First-principles data

Compound & Space group & System & Method & Remark & Result \\
\hline
Ag$_{5}$Rh$_{2}$F$_{12}$ & C2/m & - & r²SCAN & - & hole mass along the b-axis 4.5 m_0; hole effective mass m$_{h}$* at 6° from the (100) normal 5.1 m_0; hole band mass in a direction inclined at 6° to [001] 37 m_0 \\
ordered BaS$_{0.25}$Se$_{0.75}$ & Cmmm & +1.2% (100) biaxial strain & r²SCAN & - & calculated bandgap 2.40 eV \\
MgFeInO$_{4}$ & Imma & - & r2SCAN+U & - & distance to the convex hull 54 meV atom⁻¹; ρ 5.32 g/cc \\
Ba$_{2}$SrSbO$_{6}$ & Fm$\bar{3}$m & - & r²SCAN & - & barium electric field gradient (V$_{zz}$) 0.00 ×10²¹ V/m²; strontium electric field gradient (V$_{zz}$) 0.00 ×10²¹ V/m²; antimony electric field gradient (V$_{zz}$) 0.00 ×10²¹ V/m²; oxygen electric field gradient (V$_{zz}$) 2.76 ×10²¹ V/m²; EFG asymmetry parameter η at the O site 0.00; size of the O NMR quadrupolar coupling C$_{Q}$ 1.71 MHz \\
ordered Ga$_{0.25}$Al$_{0.75}$P & P$\bar{4}$3m & - & QSGW with the vertex & - & fundamental gap from vertex-corrected quasiparticle self-consistent GW 2.64 eV; vertex-corrected QSGW direct band gap 2.64 eV \\
Hf$_{10}$Ga$_{6}$C & P$\bar{3}$1m & - & r²SCAN & - & gallium electric field gradient (V$_{zz}$) 6.10 ×10²¹ V/m²; EFG asymmetry parameter η at the Ga site 0.05; size of the Ga NMR quadrupolar coupling C$_{Q}$ 25.2 MHz; Ga NQR frequency ν$_{NQR}$ (highest line) 12.6 MHz; carbon electric field gradient (V$_{zz}$) -0.25 ×10²¹ V/m²; EFG asymmetry parameter η at the C site 0.00 \\
Lu$_{2}$Mn$_{3}$Ru & P6$_{3}$/mmc & - & r²SCAN & - & bulk modulus B 82 GPa \\
La$_{3}$Ni$_{6}$Sb$_{5}$ & Pmmn & Mössbauer signal from 121Sb nuclei & r²SCAN & - & mean IS (vs. InSb) 1.68 mm/s \\
RbLiZnF$_{6}$ & P312 & - & LDA & - & lowest optical phonon frequency at Γ (imaginary shown as negative) -31.96 cm-1 \\
BaCaSiS$_{4}$ & P2$_{1}$/m & - & r2SCAN+rVV10 & - & average net Bader charge per Ba atom 1.53 e; average net Bader charge per Ca atom 1.55 e; average net Bader charge per Si atom 2.72 e; average net Bader charge per S atom -1.45 e \\
a-(HfO$_{2}$)$_{0.471}$(Ta$_{2}$O$_{5}$)$_{0.19}$(Al$_{2}$O$_{3}$)$_{0.118}$(ZrO$_{2}$)$_{0.222}$ & - & - & r2SCAN+rVV10 & a learned potential made the glass & Cahill-Pohl minimum thermal conductivity at room temperature 0.97 W/m-K; Cahill-Pohl minimum thermal conductivity at high temperature 1.1 W/m-K; longitudinal sound velocity v$_{l}$ 5.08 km s⁻¹; transverse speed of sound 2.69 km s⁻¹ \\
SrAg$_{2}$SnF$_{8}$ & P2/m & - & r²SCAN & - & average self-force constant of Ag 57 N/m; average self-force constant of Sr 102 N/m; average self-force constant of Sn 519 N/m; average self-force constant of F 108 N/m \\
WMoTe$_{2}$S$_{2}$ & P$\bar{6}$m2 & - & r2SCAN+rVV10 & - & tellurium electric field gradient (V$_{zz}$) -19.6 ×10²¹ V/m²; EFG asymmetry parameter η at the Te site 0.00; sulfur electric field gradient (V$_{zz}$) -6.01 ×10²¹ V/m²; EFG asymmetry parameter η at the S site 0.00; size of the S NMR quadrupolar coupling C$_{Q}$ 10.1 MHz; S NQR frequency ν$_{NQR}$ (highest line) 5.04 MHz \\
TiFe4Al8 & I4/mmm & - & r²SCAN & - & 400–700 nm absorption cross section per volume of a sphere in water in the small-particle limit 15 μm²/μm³; 700–1350 nm absorption cross section per volume of a sphere in water in the small-particle limit 5.8 μm²/μm³ \\
P6/mmm TaB2(10-11) on C2/m Gd3BiO3(001) & - & - & r2SCAN+rVV10 & - & minimum distance across the interface d$_{min}$ 2.50 Å; interfacial dipole 2.23 eV \\
SrGeSb$_{2}$O$_{8}$ & C2/m & - & LAK & - & calculated direct band gap 2.558 eV \\
GeP$_{2}$ & Pa$\bar{3}$ & - & MACE-MPA-0 (machine-learned potential) & - & lowest optical phonon frequency at Γ (imaginary shown as negative) 90.32 cm-1 \\
SrCaCd4O6 & C2 & - & r²SCAN & - & CBM effective mass 0.25 m_0 \\
MgCdInBi & Pmmm & uniaxial [001] strain of -2.4% & mBEEF & - & mean atomic volume 25.0 A^3/atom \\
HfZrON$_{2}$ & I4mm & - & r²SCAN & - & modulus of rigidity (G) 42.9 GPa; Young's modulus 118 GPa; Poisson's ratio 0.38; ρ 5.94 g/cc; bulk modulus (K) 161 GPa; universal anisotropy index A^U 3.3 \\
K$_{4}$TlY$_{3}$O$_{8}$ & R$\bar{3}$m & - & r²SCAN & - & d$_{NN}$(Y–O) 2.30 Å; d$_{NN}$(Tl–O) 2.35 Å; d$_{NN}$(K–O) 2.73 Å \\
SrCuPF & P4/nmm & - & HSE06 & - & DOS within ~0.2 eV of E$_{F}$ 0.289 states/eV per atom; G$_{Hill}$ 36.87 GPa; Hill Young's modulus E$_{H}$ 94.10 GPa; C11 136.0 GPa; C12 35.59 GPa; C13 51.28 GPa \\
Sc$_{2}$InN$_{3}$ & P6$_{3}$/mcm & - & r²SCAN & - & ρ 5.65 g/cc; signed distance to the hull of all other phases (positive above) 332 meV atom⁻¹; cohesive energy per atom 5.29 eV atom⁻¹ \\
rhombohedral EuOF & - & - & r2SCAN and HSE06 & - & static dielectric constant 11.2 \\